ReB3 (R-3m), +3% biaxial strain parallel to (0001), zero out-of-plane strain / DFT (r2SCAN) (remark: doubtful) / total energy per atom referenced to zero strain 32.82 meV/atom
tetragonal SrHfO3 (I4/mcm), under biaxial strain of +1.5% in the (100) plane / DFT (r2SCAN) / unit cell dimension c 8.419 Å / density 7.482 g/cm^3 / nearest-neighbor distance averaged over all atoms 2.196 Å / d_min(Hf–first shell) 2.078 Å / longest Hf–neighbour distance in the first coordination sphere 2.105 Å / lattice strain perpendicular to the (100) planes -1.043 %; vs measured: unstrained SrHfO3 (orthorhombic perovskite, Pnma): density 7.6 g/cm³